DFT results

According to r2SCAN + spin-orbit coupling, TiFeRuSi (F$\bar{4}$3m) has a valence-band spin-orbit splitting Δ$_{SO}$ of 0.028 eV, a SOC-induced valence-band spin splitting of 0.00 meV and an energy separation of the spin-split conduction bands of 0.00 meV.